DFT results

## 4 nm of TiN with Σ5(210) boundaries lined with Sc
GGA-PBE results
solution energy of copper: 0.832 eV
Cu migration barrier: 0.978 eV
interfacial energy of the grain boundary: 1.63 J/m^2